Simulation summary

Formula	Symmetry	Functional	Remark	Result
Cu3InBi2	Cmcm	r2SCAN+rVV10	-	total spin moment per formula unit 0.00 μB
W3VS8	P-6m2	PBE+D3(BJ)	another spin order may be lower	magnetic moment 0.72 μB/formula unit